Computed values

Task: estimate the LAK result for PtBa in R3̄m, #166.
Answer: cell volume V (hexagonal axes, Z = 6) 479.2 Å³

Task: estimate the r2SCAN+U+rVV10 result for CrNaF₆ in Pnma, #62.
Answer: volume of the unit cell (Z = 4) 403.2 Å³ and volume per atom 12.60 Å³